Calculated properties

[DFT (r2SCAN)] Sc3Zr3PdTe2 (P-62m, hexagonal): volume of the unit cell (Z = 1) = 194.8 Å³, volume per atom = 21.65 Å³
[DFT (r2SCAN)] MgWTe3O12 (P2): unit cell volume = 230.9 Å³, number of formula units Z = 1, volume per atom = 13.58 Å³
[r²SCAN+rVV10] Mg2ZnTe3 (Cmc21, orthorhombic): unit cell volume = 759.1 Å³, number of atoms in the cell = 24
[r²SCAN+rVV10] SmAsS (Pnma): unit cell volume (12 atoms) = 259.4 Å³
[DFT (r2SCAN)] scheelite LuNbO4 (I41/a): unit cell volume (24 atoms) = 286.4 Å³
[DFT (r2SCAN)] NiP2 (Pbca): cell volume = 325.4 Å³, number of atoms in the cell = 24
[PET-OMat-S (machine-learned potential)] copper gallium oxide (CuGaO2) (Pna21, orthorhombic): unit cell volume (16 atoms) = 196.9 Å³, volume per atom = 12.30 Å³
[PET-OMat-S+D3(BJ) (machine-learned potential)] Y2H2SeS3 (Pm): conventional cell volume = 171.2 Å³, number of atoms in the cell = 8
[r²SCAN+rVV10] Cs2FeVSe4 (P4222): volume of the unit cell = 489.6 Å³, number of formula units Z = 2, volume per atom = 30.60 Å³
[DFT (PBEsol)] SrMgCu4Sn2 (R-3m, rhombohedral): volume of the conventional unit cell (hexagonal axes) = 447.5 Å³, number of atoms in the cell = 24
[r²SCAN+rVV10] Tl2PbTe2 (P-3m1, trigonal): volume of the unit cell (Z = 1) = 178.2 Å³
[hybrid DFT (HSE06)] MgAlCH (R-3m): unit cell volume (hexagonal axes, 24 atoms) = 250.8 Å³
[DFT (r2SCAN)] K3BeH5 (I4/mcm, tetragonal): unit cell volume (36 atoms) = 569.5 Å³
[HSE06+D3] Al2SeS2 (P3m1, trigonal): volume of the unit cell = 98.95 Å³, number of atoms in the cell = 5
[DFT (PBEsol)] PdNi (R-3m, rhombohedral): unit-cell volume (hexagonal axes, Z = 3) = 76.21 Å³
[DFT-LDA] WSTe (P-6m2): unit cell volume = 122.6 Å³, number of atoms in the cell = 6
[DFT (r2SCAN)] Nb4Al4Si4C11 (R-3m): unit-cell volume (hexagonal axes) = 757.6 Å³, number of formula units Z = 3
[DFT-LDA] YBiV2O8 (I-4m2, tetragonal): cell volume V = 319.3 Å³, number of formula units Z = 2
[DFT (PBEsol)] RuPdP (F-43m, cubic): unit cell volume (Z = 4) = 169.1 Å³
[DFT (PBE)] alpha-strontium metasilicate: unit-cell volume (60 atoms) = 921.0 Å³, volume per atom = 15.35 Å³
[r²SCAN+rVV10] CoPdPt2Se6 (R-3): conventional cell volume (hexagonal axes) = 596.3 Å³, number of formula units Z = 3
[DFT (r2SCAN)] ScPO4 (Cmcm): conventional cell volume = 282.2 Å³, number of atoms in the cell = 24, volume per atom = 11.76 Å³
[DFT (r2SCAN)] BaSnRuO6 (P-31c, trigonal): unit-cell volume (Z = 2) = 280.8 Å³, volume per atom = 15.60 Å³
[hybrid DFT (HSE06)] Hf3ZrC2Te2 (P3m1): cell volume V = 140.5 Å³, number of formula units Z = 1, volume per atom = 17.56 Å³